When Lu6WO12 [R-3] is calculated with r2SCAN shifted to the HSE06 gap, the energy at which direct absorption first reaches 1 per micrometre is 4.43 eV, the computed offset of the absorption onset above the band gap is 0.09 eV, the energy at which direct absorption first reaches 10 per micrometre is 4.86 eV, the coefficient of direct absorption for 589 nm light is 0.00 per μm and the ideal solar conversion efficiency of a 0.5 micron thick PV cell without phonon-assisted absorption is 0.0 %.